Simulation summary

Y2Fe3RhGe4 in P-4m2, (105) slab
functional: r²SCAN
surface energy σ: 1.34 J/m^2